First-principles data

Rb5KF6 (C2/m, no. 12)
functional: HSEsol
remark: doubtful: it includes the strain energy of another functional's geometry
energy relative to the composition-weighted average of KF and RbF in their Fm-3m forms: 3.404 meV atom⁻¹